Computed values

When AgF3 [Pnma] is calculated with DFT-r2SCAN, the bulk modulus is 15 GPa.
When MnIrGe [P-62m] is calculated with DFT-r2SCAN, the theoretical band gap with SOC is 0.00 eV.
When CsZnCl3 [C2/m] is calculated with r²SCAN+rVV10, the average electron effective mass is 0.46 m₀.
When Cs2SnCl2I2 [I4/mmm] (+0.8% (100) biaxial strain) is calculated with HISS+SOC, the lowest Γ-point phonon frequency excluding acoustic modes (imaginary reported as negative) is -107.6 1/cm.